Simulation summary

With r²SCAN+rVV10, we obtain for Cl2Hg3O2 (I2_13, cubic) a calculated electronic band gap of 1.45 eV.
Calculations on antifluorite lithium selenide (Fm-3m, cubic) (at 2 GPa) with HSEsol yield a calculated electronic band gap of 3.69 eV.